{"compound": "Sc2MgGa2", "space_group": "P4/mbm", "method": "r²SCAN", "plasma frequency [eV]": 3.46, "RMS Fermi velocity [×10⁵ m/s]": 3.80, "ρ0 × λ [×10⁻¹⁶ Ω m²]": 16.1, "ωp,min [eV]": 3.02, "largest intraband plasma frequency [eV]": 4.21, "ρ0λ along the best axis [×10⁻¹⁶ Ω m²]": 10.6}